DFT results

- DyBi2O4Cl [P4/mmm]: r2SCAN+SOC conductivity-to-relaxation-time ratio (undoped, a direction, 900 K) 0.00023 ×10¹⁸ per Ω m s, undoped electrical conductivity over relaxation time along the c axis at 900 K 0.00013 ×10¹⁸ per Ω m s
- BaP4Te2 [Pnma]: HSE06+SOC conductivity-to-relaxation-time ratio (undoped, a direction, 900 K) 0.00024 ×10¹⁸ per Ω m s, conductivity-to-relaxation-time ratio (undoped, b direction, 900 K) 0.00026 ×10¹⁸ per Ω m s, undoped electrical conductivity over relaxation time along the c axis at 900 K 0.00031 ×10¹⁸ per Ω m s